DFT results

formula  space group  functional  result
intermetallic Sc$_2$NiIr  P4/mmm  r²SCAN  resistivity–mean free path product along the worst axis 14.4 ×10⁻¹⁶ Ω m²
Hf6InSn  P4/mmm  r²SCAN  resistivity–mean free path product along the worst axis 18.6 ×10⁻¹⁶ Ω m²
chromium niobium sulfide (CrNbS$_4$)  P2/m  r²SCAN+rVV10  resistivity–mean free path product along the worst axis 568 ×10⁻¹⁶ Ω m²
lanthanum nickel palladium silicide (La$_2$NiPdSi$_4$)  Amm2  r²SCAN  resistivity–mean free path product along the worst axis 26.8 ×10⁻¹⁶ Ω m²
MgCoAl5  P4/mmm  r²SCAN  resistivity–mean free path product along the worst axis 15.2 ×10⁻¹⁶ Ω m²
intermetallic Ru$_2$Ir  C2/m  r²SCAN  resistivity–mean free path product along the worst axis 6.93 ×10⁻¹⁶ Ω m²
CoGaGe2  Cmcm  r²SCAN  resistivity–mean free path product along the worst axis 29.5 ×10⁻¹⁶ Ω m²
intermetallic Zr$_3$IrCu$_2$  Cmmm  r²SCAN  resistivity–mean free path product along the worst axis 19.6 ×10⁻¹⁶ Ω m²
intermetallic BaCaIrGa  R3m  r²SCAN+rVV10  resistivity–mean free path product along the worst axis 36.2 ×10⁻¹⁶ Ω m²
intermetallic V$_4$RuIr$_5$  P4/mmm  r²SCAN  resistivity–mean free path product along the worst axis 12.1 ×10⁻¹⁶ Ω m²
HfCo5B2  Immm  r²SCAN  resistivity–mean free path product along the worst axis 18.3 ×10⁻¹⁶ Ω m²; degree of transport spin polarisation 27 %
manganese nickel germanide (Mn$_2$NiGe$_2$)  Pmc2$_1$  r²SCAN  resistivity–mean free path product along the worst axis 34.6 ×10⁻¹⁶ Ω m²
intermetallic Ni$_3$RhPd  P$\bar{1}$  r²SCAN  resistivity–mean free path product along the worst axis 10.1 ×10⁻¹⁶ Ω m²; degree of transport spin polarisation 25 %
strontium palladium silicide (Sr$_2$Pd$_6$Si)  R$\bar{3}$m  r²SCAN  resistivity–mean free path product along the worst axis 28.8 ×10⁻¹⁶ Ω m²
Sc3AuN  C2/c, No. 15  r²SCAN  resistivity–mean free path product along the worst axis 20.6 ×10⁻¹⁶ Ω m²
CaMg8Pd4  I4/mmm  r²SCAN  resistivity–mean free path product along the worst axis 19.8 ×10⁻¹⁶ Ω m²
strontium cobalt silicide (SrCo$_3$Si$_2$)  P6/mmm  r²SCAN  resistivity–mean free path product along the worst axis 33.4 ×10⁻¹⁶ Ω m²
Y5Cu2Zn  I4/mcm  r²SCAN  resistivity–mean free path product along the worst axis 21.9 ×10⁻¹⁶ Ω m²; degree of transport spin polarisation 2 %
intermetallic Hf$_2$RuIr  Cmcm  r²SCAN  resistivity–mean free path product along the worst axis 26.1 ×10⁻¹⁶ Ω m²
MgMn4Pd15  P4/mmm  r²SCAN  resistivity–mean free path product along the worst axis 18.7 ×10⁻¹⁶ Ω m²
platinum selenide (Pt$_3$Se$_4$)  R$\bar{3}$m  r²SCAN+rVV10  resistivity–mean free path product along the worst axis 47.4 ×10⁻¹⁶ Ω m²
intermetallic SrPt$_6$Ga$_{12}$  R$\bar{3}$m  r²SCAN  resistivity–mean free path product along the worst axis 57.3 ×10⁻¹⁶ Ω m²
La2Cu4AlSn3  P-4m2  r²SCAN  resistivity–mean free path product along the worst axis 25.9 ×10⁻¹⁶ Ω m²
MgGa3  I4/mmm  r²SCAN  resistivity–mean free path product along the worst axis 7.79 ×10⁻¹⁶ Ω m²